First-principles data

## ZnGaAl4 (Cmcm)
r2SCAN results
energy above hull (E_hull): 90 meV atom⁻¹
cohesive energy per atom: 3.02 eV per atom
density of states at the Fermi level: 0.35 per eV per atom
bare electronic specific heat coefficient γ: 4.98 mJ/(mol K²)
theoretical density: 3.98 g/cc

## Al2Y2Ca (No. 127)
r2SCAN results
energy above hull (E_hull): 55 meV atom⁻¹
cohesive energy per atom: 3.83 eV per atom
density of states at the Fermi level: 0.60 per eV per atom
bare electronic specific heat coefficient γ: 7.15 mJ/(mol K²)
theoretical density: 3.33 g/cc